Crystal; Symmetry; Method; Remark; Result
InBr2I; P63/mmc; HSE06; doubtful: two programs disagree under PBEsol; cell volume (Z = 2) 401.6 Å³
HfCu4Au; F-43m; HSE06; -; "cell volume 334.3 Å³; number of atoms in the cell 24"
trigonal WMo2S2Se2Te2; P3m1; r2SCAN+rVV10; -; "volume of the unit cell 393.7 Å³; number of formula units Z 2; volume per atom 21.87 Å³"
tetragonal intermetallic Ni8Cd2Zn5Al2; I4/mmm; r2SCAN; -; "cell volume (Z = 2) 425.3 Å³; volume per atom 12.51 Å³"
trigonal intermetallic Sc3NiIr2; P-3m1; r2SCAN; -; "volume of the unit cell (12 atoms) 196.0 Å³; volume per atom 16.33 Å³"
tetragonal intermetallic CuAl8; I4/mmm; EAM (force field); -; cell volume (Z = 2) 268.4 Å³
tetragonal intermetallic ZrZnAl2; P4/mmm; SCAN+rVV10; -; "unit cell volume 65.97 Å³; number of atoms in the cell 4"
monoclinic Sb2AsS2; C2/m; r2SCAN+D4; -; volume of the conventional unit cell (Z = 4) 493.8 Å³
tetragonal magnesium cadmium selenide MgCdSe2; I-42d; PBEsol; -; "unit-cell volume 434.3 Å³; number of atoms in the cell 16"
orthorhombic scandium orthotantalate; Pmn21; r2SCAN; -; volume of the conventional unit cell (Z = 2) 233.6 Å³
monoclinic hafnium telluride Hf2Te; C2/m; r2SCAN+rVV10; -; "unit cell volume (Z = 8) 570.5 Å³; volume per atom 23.77 Å³"
monoclinic intermetallic NbWMo; C2/m; r2SCAN; -; "cell volume 197.4 Å³; number of atoms in the cell 12"
monoclinic strontium nickel chromium oxide Sr5NiCr4O14; C2/m; PBE+U; -; "volume of the unit cell 647.0 Å³; number of formula units Z 2"
monoclinic lithium yttrium bromide; C2/c; r2SCAN+rVV10; -; conventional cell volume (Z = 4) 1020 Å³
orthorhombic K4Na4O2I3Cl; Amm2; PBEsol; doubtful: it relaxed to a cell whose proportions differ from the given one's by over 8%; "cell volume 821.6 Å³; number of atoms in the cell 28"
orthorhombic tellurium(IV) fluoride; P212121; r2SCAN+rVV10; -; "cell volume 283.0 Å³; number of atoms in the cell 20"
GeSc2Te4; I-4m2; PBEsol; -; unit cell volume (Z = 2) 391.1 Å³
RhIr5; P4/mmm; r2SCAN+rVV10; -; "unit cell volume 84.00 Å³; number of formula units Z 1; volume per atom 14.00 Å³"
AlN; F-43m; CHGNet 0.3.0+D3(BJ) (machine-learned potential); -; cell volume (8 atoms) 83.50 Å³
monoclinic gallium niobium oxide GaNbO3; P21/c; r2SCAN; -; "unit-cell volume 244.8 Å³; number of atoms in the cell 20; volume per atom 12.24 Å³"
hexagonal barium rhodium germanide BaRh3Ge2; P6/mmm; r2SCAN+SOC; -; "conventional cell volume (6 atoms) 109.7 Å³; volume per atom 18.28 Å³"
tetragonal LiYH2O; P4/mbm; r2SCAN; -; "conventional cell volume 91.00 Å³; number of atoms in the cell 10; volume per atom 9.100 Å³"
monoclinic strontium lead oxide Sr3Pb5O8; Cm; r2SCAN; -; "conventional cell volume 580.9 Å³; number of formula units Z 2"
tetragonal lead calcium zirconium oxide PbCaZr2O6; P4/mmm; SCAN; -; "cell volume V 140.9 Å³; number of formula units Z 1"